Simulation summary

Crystal; Space group; Theory; Magnetic moment [μB/formula unit]
Na2Au2Zn; I4/mmm; r2SCAN; 0.00